At the r²SCAN+U+rVV10 level, CsCaTiBr6 (space group C2) shows a volume of the unit cell of 693.7 Å³ and a number of atoms in the cell of 18.
At the r²SCAN+U level, the nickel palladium iridium oxide NiPdIrO<sub>6</sub> (space group P-31c) shows a volume of the unit cell (Z = 2) of 191.3 Å³.
At the PET-OMat-S (machine-learned potential) level, the magnesium cadmium zinc oxide MgCdZnO<sub>3</sub> (space group Cmc2<sub>1</sub>) shows a volume of the unit cell of 327.6 Å³, a number of formula units Z of 4 and a volume per atom of 13.65 Å³.
According to DFT (r2SCAN), LiBaAl4O6N (space group P63mc) has a volume of the unit cell of 310.7 Å³, a number of atoms in the cell of 26 and a volume per atom of 11.95 Å³.
According to hybrid DFT (HSE06), intermetallic Nb<sub>2</sub>Mo<sub>3</sub> (space group I4/mmm) has a volume of the unit cell (Z = 2) of 162.5 Å³.
According to DFT (r2SCAN), RhAsS (space group P213) has a volume of the unit cell of 195.9 Å³ and a number of atoms in the cell of 12.
According to HSE12s, intermetallic MoCo (space group P4/mmm) has a volume of the unit cell of 24.72 Å³, a number of formula units Z of 1 and a volume per atom of 12.36 Å³.
According to optB88-vdW, Nb4P2O (space group P-6m2) has a volume of the unit cell of 112.3 Å³ and a number of atoms in the cell of 7.